formula & symmetry & functional & unit cell volume (hexagonal axes, Z = 3) [Å³] & volume per atom [Å³] \\
\hline
BiInSe3 & R3m & r²SCAN+D3(BJ) & 407.6 & 27.17 \\